Calculated properties

B-type scandium sesquioxide (C2/m, No. 12), Mg_Sc, 4i position, fractional coordinates 0.47, 0, 0.18 by r2SCAN with HSE06 band edges -> ZPL energy for electron capture by the 0 charge state 4.42 eV, structural relaxation energy after a defect of charge 0 captures an electron 1.28 eV, ⟨ħω⟩ (e⁻ capture, initial q = 0) 61 meV, lower bound on the Huang–Rhys factor S for electron capture in charge state 0 21.0, classical barrier height E_b for radiationless electron capture at defect charge 0 1.91 eV, PL peak position for radiative electron capture by the 0 charge state 3.13 eV
NiRh2Ir8 (C2/m, No. 12) by DFT (r2SCAN) -> DOS at the Fermi level 0.99 per eV per atom